Simulation summary

| crystal | space group | system | experiment | method | result |
|---|---|---|---|---|---|
| YPdF5 | P-1 | - | - | r2SCAN | molar heat capacity at constant volume at 50 K 42.7 J/(mol K); molar heat capacity at constant volume at 100 K 84.7 J/(mol K); molar heat capacity at constant volume at 200 K 129.5 J/(mol K); molar heat capacity at constant volume at 298 K 149.8 J/(mol K); molar heat capacity at constant volume at 600 K 167.3 J/(mol K); molar heat capacity at constant volume at 1000 K 172.2 J/(mol K) |
| SrTl2P2 | P63/mmc | - | - | PET-OMAD-S (machine-learned potential) | wavenumber of the lowest-lying optical phonon at the Brillouin zone centre (negative if imaginary) 22.62 cm⁻¹; mean linear expansion coefficient α at 300 K 14.77 10⁻⁶/K; linear thermal expansivity normal to the c-axis at 300 K 14.67 10⁻⁶/K; linear expansion coefficient α_∥c at 300 K 14.96 10⁻⁶/K; mode-averaged Grüneisen parameter at T = 300 K 1.373; C_p at 300 K 120.75 J/(mol K) |
| LiPF6 | R-3 | - | - | r2SCAN | entropy of lattice vibrations at 50 K 13.6 J/(mol K); entropy of lattice vibrations at 100 K 42.4 J/(mol K); entropy of lattice vibrations at 200 K 98.4 J/(mol K); entropy of lattice vibrations at 298 K 148.0 J/(mol K); entropy of lattice vibrations at 600 K 262.4 J/(mol K); entropy of lattice vibrations at 1000 K 357.6 J/(mol K) |
| MgFeSb6 | C2/m | - | - | r²SCAN+rVV10 | energy above the ground-state hull 128 meV per atom; energy of cohesion 2.91 eV per atom; DOS(E_F) 0.36 per eV per atom; γ_band 6.72 mJ/(mol K²); mass density 6.08 g/cm3; formation energy with SOC 0.024 eV per atom |
| low quartz (SiO2) | - | - | heat capacity 44.43 J/(mol K) (alpha, 298 K) | a learned potential, harmonic, at constant volume, on a structure that the potential relaxed and DFT didn't | harmonic vibrational heat capacity at T = 298 K using a machine-learning force field (MLFF) 43.5 J/(mol K) |
| Cu13Si2 | P-1 | - | - | r2SCAN | energy above the ground-state hull 28 meV per atom; energy of cohesion 4.02 eV per atom; DOS(E_F) 0.27 per eV per atom; γ_band 9.4 mJ/(mol K²); mass density 8.46 g/cm3 |
| Fe4CuAl5 | P4/mmm | - | - | r2SCAN | energy above the ground-state hull 40 meV per atom; energy of cohesion 4.26 eV per atom; DOS(E_F) 0.37 per eV per atom; γ_band 8.8 mJ/(mol K²); mass density 5.66 g/cm3 |
| Ca3NpHf2N6 | C2/m | - | - | r2SCAN | energy above the ground-state hull 18 meV per atom; energy of cohesion 6.04 eV per atom; DOS(E_F) 0.09 per eV per atom; γ_band 2.5 mJ/(mol K²); mass density 8.06 g/cm3; formation energy with SOC -1.705 eV per atom |
| Ag2Au5 | C2/c | - | - | r2SCAN | energy above the ground-state hull 13 meV per atom; energy of cohesion 3.31 eV per atom; DOS(E_F) 0.27 per eV per atom; γ_band 4.55 mJ/(mol K²); mass density 16.29 g/cm3; formation energy with SOC -0.045 eV per atom |
| Ca3Ir6P5 | Pmmn | - | - | r2SCAN | energy above the ground-state hull 80 meV per atom; energy of cohesion 5.62 eV per atom; DOS(E_F) 0.33 per eV per atom; γ_band 10.9 mJ/(mol K²); mass density 10.3 g/cm3; formation energy with SOC -0.889 eV per atom |
| NbCo4Pt | F-43m | biaxially strained by +3% in the (001) plane | - | PBEsol+DMFT | γ_el 76.62 mJ/(mol K²) |
| Ag4(SO4)Te | P213 | - | - | r2SCAN | molar heat capacity at constant volume at 50 K 94 J/(mol K); molar heat capacity at constant volume at 100 K 144 J/(mol K); molar heat capacity at constant volume at 200 K 181 J/(mol K); molar heat capacity at constant volume at 298 K 201 J/(mol K); molar heat capacity at constant volume at 600 K 230 J/(mol K); molar heat capacity at constant volume at 1000 K 242 J/(mol K) |
| Si2Bi2Se | P2/m | - | - | PET-MAD, harmonic, at constant volume, on a structure that the potential relaxed and DFT didn't | harmonic vibrational heat capacity at T = 298 K using a machine-learning force field (MLFF) 113.5 J/(mol K) |
| Hf2AlN | R-3m | - | - | r2SCAN | energy above the ground-state hull 104 meV per atom; energy of cohesion 6.38 eV per atom; DOS(E_F) 0.33 per eV per atom; γ_band 3.08 mJ/(mol K²); mass density 10.53 g/cm3; formation energy with SOC -1.103 eV per atom |
| PdPt5Cu4 | P4/mmm | - | - | r2SCAN | energy above the ground-state hull 30 meV per atom; energy of cohesion 4.94 eV per atom; DOS(E_F) 1.06 per eV per atom; γ_band 25.1 mJ/(mol K²); mass density 16.08 g/cm3; formation energy with SOC -0.120 eV per atom |
| CrCu3Te3Se | R3m | - | - | PBEsol+DMFT | γ_el 68.360 mJ/(mol K²) |
| Y3TiCo8 | R3m | - | - | PBEsol+DMFT | γ_el 51.88 mJ/(mol K²) |
| TaCo2Al | Fm-3m | - | - | PBEsol+DMFT | γ_el 19.244 mJ/(mol K²) |
| LaAgZn2 | Fm-3m | - | - | r2SCAN | energy above the ground-state hull 88 meV per atom; energy of cohesion 2.69 eV per atom; DOS(E_F) 0.37 per eV per atom; γ_band 3.52 mJ/(mol K²); mass density 7.58 g/cm3 |
| KEuPdO3 | C2/m | - | - | r2SCAN | entropy of lattice vibrations at 50 K 13.2 J/(mol K); entropy of lattice vibrations at 100 K 46.8 J/(mol K); entropy of lattice vibrations at 200 K 111.0 J/(mol K); entropy of lattice vibrations at 298 K 159.0 J/(mol K); entropy of lattice vibrations at 600 K 255.0 J/(mol K); entropy of lattice vibrations at 1000 K 329.4 J/(mol K) |
| Rb3Pu2HfTe6 | C2/m | - | - | r²SCAN+rVV10 | energy above the ground-state hull 6 meV per atom; energy of cohesion 3.96 eV per atom; DOS(E_F) 0.70 per eV per atom; γ_band 19.7 mJ/(mol K²); mass density 6.35 g/cm3; formation energy with SOC -1.296 eV per atom |
| Li2RuO3 | Immm | - | - | PBEsol+DMFT | γ_el 26.700 mJ/(mol K²) |
| FeB-type EuCu | - | - | - | r2SCAN | energy above the ground-state hull 0.0 meV per atom; energy of cohesion 3.16 eV per atom; DOS(E_F) 0.63 per eV per atom; γ_band 2.96 mJ/(mol K²); mass density 7.21 g/cm3 |
| CoNi5 | Cmmm | - | - | r2SCAN | energy above the ground-state hull 11 meV per atom; energy of cohesion 4.66 eV per atom; DOS(E_F) 0.95 per eV per atom; γ_band 13.44 mJ/(mol K²); mass density 9.24 g/cm3 |